{"compound": "ordered Ba₀.₅Ca₀.₅TiO₃", "space_group": "No. 123", "method": "rigid-ion Morse (force field)", "conventional cell volume [Å³]": 121.1, "number of atoms in the cell": 10}
{"compound": "RuIr₃", "space_group": "No. 123", "method": "PET-OMat-S (machine-learned potential)", "conventional cell volume [Å³]": 57.24, "number of formula units Z": 1, "volume per atom [Å³]": 14.31}
{"compound": "pyrochlore Mn₂In₂O₇", "method": "r2SCAN+U", "conventional cell volume [Å³]": 922.2, "number of atoms in the cell": 88}
{"compound": "NiSi₃P₄", "space_group": "No. 121", "method": "r2SCAN+rVV10", "cell volume V [Å³]": 275.5, "number of formula units Z": 2}
{"compound": "Hf2ZrRh", "space_group": "P4/mmm", "method": "r2SCAN meta-GGA", "unit cell volume [Å³]": 79.00, "number of atoms in the cell": 4, "volume per atom [Å³]": 19.75}
{"compound": "Al₂BiSbO₈", "space_group": "No. 71", "method": "DFT-LDA", "volume of the unit cell (24 atoms) [Å³]": 252.4, "volume per atom [Å³]": 10.52}
{"compound": "Zr₄InGeN₂", "space_group": "No. 187", "method": "r2SCAN+D3(BJ)-ATM", "cell volume V [Å³]": 132.2, "number of atoms in the cell": 8, "volume per atom [Å³]": 16.53}
{"compound": "TlF (thallous fluoride)", "space_group": "No. 57", "method": "r2SCAN+rVV10", "conventional cell volume [Å³]": 163.6, "number of atoms in the cell": 8}
{"compound": "CsHfCl14", "space_group": "P1", "method": "r2SCAN+rVV10", "unit cell volume [Å³]": 483.7, "number of atoms in the cell": 16, "volume per atom [Å³]": 30.23}
{"compound": "TlScS₂", "space_group": "No. 194", "method": "RPBE", "cell volume [Å³]": 196.5, "number of formula units Z": 2}
{"compound": "Mo₂W₂Pd₇Pt", "space_group": "No. 25", "method": "DFT (PBEsol)", "volume of the conventional unit cell (12 atoms) [Å³]": 175.3}
{"compound": "LiScPdGe", "space_group": "No. 93", "method": "PET-OMat-S (machine-learned potential)", "cell volume V [Å³]": 266.3, "number of formula units Z": 4}
{"compound": "CuScBiCrO₆", "space_group": "No. 8", "method": "DFT (PBEsol)", "remark": "doubtful", "unit-cell volume (20 atoms) [Å³]": 225.4}
{"compound": "MoCr₄Ga", "space_group": "No. 216", "method": "HSE06 hybrid DFT", "volume of the unit cell (Z = 4) [Å³]": 297.9}
{"compound": "tetragonal strontium titanium oxide", "method": "r2SCAN meta-GGA", "volume of the unit cell [Å³]": 238.4, "number of atoms in the cell": 20}
{"compound": "BaSb", "space_group": "No. 189", "method": "DFT (PBEsol)", "cell volume (Z = 6) [Å³]": 499.4}
{"compound": "SrRh6Se8", "space_group": "R-3", "method": "r2SCAN meta-GGA", "unit-cell volume (hexagonal axes, 45 atoms) [Å³]": 918.5}
{"compound": "Sc₂CoGa₈", "space_group": "No. 123", "method": "r2SCAN meta-GGA", "unit cell volume (11 atoms) [Å³]": 177.6}
{"compound": "Sr₂CaHf₃O₉", "space_group": "No. 123", "method": "SevenNet-l3i5 (machine-learned potential)", "unit cell volume (15 atoms) [Å³]": 211.1}
{"compound": "HfCuAu", "space_group": "No. 107", "method": "r2SCAN meta-GGA", "cell volume [Å³]": 100.1, "number of formula units Z": 2}
{"compound": "LiFeSe4O10", "space_group": "Pnc2", "method": "r2SCAN+U", "unit cell volume [Å³]": 421.4, "number of formula units Z": 2, "volume per atom [Å³]": 13.17}
{"compound": "Mn₅S₈", "space_group": "No. 164", "method": "r2SCAN meta-GGA", "conventional cell volume (13 atoms) [Å³]": 245.4, "volume per atom [Å³]": 18.88}
{"compound": "ordered FeIrMnAl₀.₂₅Ga₀.₇₅", "space_group": "No. 215", "method": "HSE06 hybrid DFT", "remark": "doubtful", "unit-cell volume [Å³]": 225.6, "number of atoms in the cell": 16}
{"compound": "NaLiMgCoF6", "space_group": "R3", "method": "CAM-B3LYP", "cell volume V (hexagonal axes, 30 atoms) [Å³]": 328.8}
{"compound": "LiAgPb₂I₆", "space_group": "No. 146", "method": "MACE-MPA-0 (machine-learned potential)", "cell volume (hexagonal axes, 30 atoms) [Å³]": 1178}
{"compound": "BiMg₂SbO₆", "space_group": "No. 146", "method": "r2SCAN meta-GGA", "unit cell volume (hexagonal axes) [Å³]": 363.3, "number of formula units Z": 3}
{"compound": "hcp Zn", "space_group": "P63/mmc", "method": "r2SCANh", "volume of the conventional unit cell [Å³]": 29.24, "number of atoms in the cell": 2}
{"compound": "ScZr₂Zn₅", "space_group": "No. 139", "method": "r2SCAN meta-GGA", "volume of the unit cell [Å³]": 272.3, "number of atoms in the cell": 16}
{"compound": "cubic sodium tetrathiophosphate", "method": "r2SCAN+rVV10", "volume of the unit cell (Z = 2) [Å³]": 331.0}
{"compound": "LiNbRu₂", "space_group": "No. 225", "method": "r2SCAN meta-GGA", "cell volume V (16 atoms) [Å³]": 224.2, "volume per atom [Å³]": 14.01}
{"compound": "Ta₂Nb₂Au", "space_group": "No. 12", "method": "MACE-MPA-0 (machine-learned potential)", "unit cell volume (10 atoms) [Å³]": 180.4, "volume per atom [Å³]": 18.04}
{"compound": "ZnSc₅Nb₆O₂₄", "space_group": "No. 1", "method": "r2SCAN meta-GGA", "cell volume V (36 atoms) [Å³]": 417.2}